First-principles data

| Compound | Space group | Theory | ε′(633 nm) | Absorptive part ε_2 of the complex permittivity for 633 nm light |
|---|---|---|---|---|
| Rh5Ba2As4 | Fmmm | r2SCAN | 3.3 | 14 |
| Cr7Mo6 | R-3m | r2SCAN | 0.97 | 36 |
| Cu3Pt4Hf | I4/mmm | r2SCAN | 4.7 | 22 |
| Ga2InSr4 | R-3m | r2SCAN | -5.1 | 16 |
| Ca7Ge3N2 | Cmmm | r2SCAN | 6.2 | 10 |
| AlZn2Ni6 | P-62m | r2SCAN | -7.8 | 16 |
| InPd7S2 | I4/mmm | r2SCAN | -4.3 | 18 |
| GaPd5Te | P4/mmm | r2SCAN | -13 | 26 |
| Au2Rh2Ca5 | Cmce | r2SCAN | -2.6 | 14 |
| Zn11NiZr | C2/m | r2SCAN | 1.1 | 20 |
| CaLa3Si8 | P-4m2 | r2SCAN | -3.6 | 19 |
| Sn3Ca2Sr5N2 | Cmmm | r2SCAN | 7.6 | 9.2 |
| IrNb6Ta | Cmmm | r2SCAN | -10 | 29 |
| AlZnAg | P3m1 | r2SCAN | -28 | 27 |
| Heusler InAu2Nd | - | r2SCAN | -15 | 11 |
| TaV2Pt | P42/mmc | r2SCAN | -3.8 | 34 |